Calculated properties

r2SCAN+D3(BJ) predicts that AlZn₂AuY₄ (No. 166) has a conventional cell volume (hexagonal axes) of 541.3 Å³ and a number of formula units Z of 3.